DFT results

| crystal | space group | theory | remark | total spin moment [μB/formula unit] |
|---|---|---|---|---|
| Pd5V | Cmmm | WC | other calculations of this phase find no net moment | 0.79 |
| C16 Al2Cu | - | r²SCAN | - | 0.00 |
| Ca5CuPb3 | P63/mcm | GGA-PBEsol | - | 0.00 |
| Hf12Cs3N16 | P321 | r2SCAN+rVV10 | - | 0.00 |
| Ir2CoFe | P4mm | r²SCAN | the magnetic order is undecided | 5.23 |
| PdNi3Cr3 | C2/m | r²SCAN | - | 1.04 |
| Zr2HfSe6 | P-3m1 | r2SCAN+rVV10 | - | 0.00 |
| RuCa3NaO6 | R-3c | r²SCAN | - | 0.00 |
| SnCo8Ge | C2/m | PBEsol+SOC | another spin order may be lower | 10.41 |
| FeO | P-1 | r²SCAN | - | 0.00 |
| NaMnGe2O6 | C2/c | r2SCAN+U | - | 4.0 |
| VWS2Se2 | P3m1 | rev-vdW-DF2 | another spin order may be lower | 0.76 |
| SnZnRu | Fdd2 | r²SCAN | - | 0.00 |
| Mn3P4 | Immm | GGA-PBEsol | another spin order may be lower | 3.90 |
| Ni3CuO6 | R3 | r²SCAN | - | 1.0 |
| CaLi2TeI2 | R3m | r2SCAN+rVV10 | - | 0.00 |
| TbNi2Si2 | I4/mmm | r²SCAN | 4f moments left out | 0.00 |
| ScIn5Se3S6 | P63cm | r2SCAN+rVV10 | - | 0.00 |
| RhNi2Pt2 | C2/m | LDA | doubtful: the smearing may have much effect on the result; another spin order may be lower | 0.82 |
| RbLi6NpO6 | R-3m | r²SCAN | - | 2.00 |
| Co3CeB2 | P6/mmm | GGA-PBE | - | 0.00 |
| NiNb4Ge | P4/mcc | r2SCAN+rVV10 | - | 0.00 |
| Ga2Co2Ir2MnHf | P-4m2 | HSE | - | 5.36 |
| Ga7AuCu8O16 | P1 | r²SCAN | - | 2.00 |